At the r2SCAN meta-GGA level, rhombohedral InGa12Al6 [R-3m, no. 166] shows a R(450 nm) of 85 %, a R(550 nm) of 86 %, a R(633 nm) of 87 % and a R(650 nm) of 86 %.